First-principles data

We ran r2SCAN+U on ZnMnP2O7 (P21/c) (at 600 K) and found that its phonon frequency below which 50% of the heat is carried is 57 1/cm and its phonon frequency below which 90% of the heat is carried is 264 1/cm. When stannite CuZn2InS4 (I-42m) is calculated with r2SCAN, the average on-site force constant of Cu is 60 N/m, the average on-site force constant of Zn is 105 N/m, the average on-site force constant of In is 164 N/m and the average on-site force constant of S is 151 N/m.